Computed values

Crystal & Space group & System & Functional & Result \\
\hline
CoP2O6 & C2/c & at 600 K & r²SCAN+U & volumetric heat capacity at constant volume 2.95 MJ/(m³ K) \\
Sn$_2$O$_3$ & C2/m & at 600 K & r²SCAN+rVV10 & volumetric heat capacity at constant volume 2.48 MJ/(m³ K); third-order anharmonic force in classically sampled thermal configurations as a percent of the harmonic force 22 \\